crystal, symmetry, method, result
La3HfP4, Cmmm, DFT (r2SCAN), distance to the convex hull 69 meV atom⁻¹; atomisation energy per atom 5.62 eV/atom; total DOS at the Fermi energy 0.24 per eV per atom; γ_band 4.56 mJ/(mol K²); volumetric mass density 6.01 g/cm³; spin-orbit-corrected formation energy per atom -1.657 eV/atom
NiIrZnSn, F-43m, DFT (r2SCAN), distance to the convex hull 119 meV atom⁻¹; atomisation energy per atom 4.27 eV/atom; total DOS at the Fermi energy 0.58 per eV per atom; γ_band 5.44 mJ/(mol K²); volumetric mass density 12.39 g/cm³; spin-orbit-corrected formation energy per atom -0.126 eV/atom
Cr2CAs, R-3m, DFT (r2SCAN), distance to the convex hull 112 meV atom⁻¹; atomisation energy per atom 4.46 eV/atom; total DOS at the Fermi energy 0.29 per eV per atom; γ_band 2.76 mJ/(mol K²); volumetric mass density 6.57 g/cm³
SrAg2Sn2, C2/m, DFT (r2SCAN), distance to the convex hull 0.0 meV atom⁻¹; atomisation energy per atom 3.19 eV/atom; total DOS at the Fermi energy 0.32 per eV per atom; γ_band 3.75 mJ/(mol K²); volumetric mass density 7.00 g/cm³; spin-orbit-corrected formation energy per atom -0.381 eV/atom